[PBEsol] Ru3Co3Rh2 [Pmm2]: volume of the unit cell (Z = 1) = 98.15 Å³, volume per atom = 12.27 Å³
[PBE] CSi9 [I-4, no. 82]: volume of the unit cell (20 atoms) = 358.0 Å³
[r²SCAN+rVV10] CsZnPS4 [P21/m, no. 11]: volume of the unit cell = 373.7 Å³, number of formula units Z = 2
[HSE06+D3] NaAlP2Se4S2 [P1, no. 1]: volume of the unit cell = 235.2 Å³, number of atoms in the cell = 10
[r2SCAN] ordered Al2SnTe0.5S0.5 [I-4, no. 82]: volume of the unit cell (16 atoms) = 439.4 Å³
[r2SCAN] Nd2Co3Al9 [Cmcm, no. 63]: volume of the unit cell (56 atoms) = 902.2 Å³
[r2SCAN] Bi2O3 [P42]: volume of the unit cell = 225.7 Å³, number of atoms in the cell = 10
[LDA] PVSe4 [P-6m2, no. 187] (remark: doubtful): volume of the unit cell = 117.3 Å³, number of formula units Z = 1
[r2SCAN] ordered Ba0.5Sr0.5ZrO3 [Amm2, no. 38]: volume of the unit cell (20 atoms) = 291.8 Å³, volume per atom = 14.59 Å³
[GFN1-xTB (tight binding)] Al6P4SbAs [Cm, no. 8]: volume of the unit cell = 523.4 Å³, number of formula units Z = 2
[r2SCAN] Cd2ZnSe3 [Cc, no. 9]: volume of the unit cell = 639.0 Å³, number of formula units Z = 4
[r2SCAN] Na8Bi3Nb5O24 [R3]: volume of the unit cell (hexagonal axes, 120 atoms) = 1609 Å³, volume per atom = 13.41 Å³